Calculated properties

MgZn₁₅Ga₈O₁₆N₈ (P1, No. 1) | B3LYP | unit cell volume 581.3 Å³ | number of formula units Z 1
AgRhAl4Cu4 (P4/m) | DFT-PBEsol | unit cell volume 131.1 Å³ | number of atoms in the cell 10
Co₃Ag₃Sn₂ (Pmm2, No. 25) | DFT-PBE | unit cell volume 131.6 Å³ | number of atoms in the cell 8
lithium bismuthate (R-3, No. 148) | PBE+D3 | unit cell volume (hexagonal axes) 383.2 Å³ | number of atoms in the cell 30
AgZn₅ (F-43m, No. 216) | SOGGA | unit cell volume (24 atoms) 344.3 Å³
Ti₂Nb₃Ru₅ (P4/mmm, No. 123) | PET-OMat-S (machine-learned potential) | unit cell volume 154.7 Å³ | number of atoms in the cell 10
Zr₂Ir₃Si₅ (Ibam, No. 72) | DFT (r2SCAN) | unit cell volume (40 atoms) 627.2 Å³
TiAg₂Ga (P4/mmm, No. 123) | hybrid DFT (HSE06) | unit cell volume (Z = 1) 68.65 Å³
NaMo3N4 (P-3m1) | DFT (r2SCAN) | unit cell volume 83.36 Å³ | number of formula units Z 1 | volume per atom 10.42 Å³
Na5Mn24O48 (P4/m) | DFT (r2SCAN) | unit cell volume 811.6 Å³ | number of formula units Z 1
Li₅Si₂B₁₂ (Amm2, No. 38) | DFT (r2SCAN) | unit cell volume 816.2 Å³ | number of atoms in the cell 76 | volume per atom 10.74 Å³
HfRh₂Cu (P4/mmm, No. 123) | hybrid DFT (HSE06) | unit cell volume (4 atoms) 58.41 Å³